Computed values

Compound & Space group & Method & Magnetic moment per formula unit [μB] \\
\hline
Tl2BaW2O8 & R-3m & DFT-r2SCAN & 0.00 \\
NiAs-type chromium(II) telluride & - & MS2 & 3.65 \\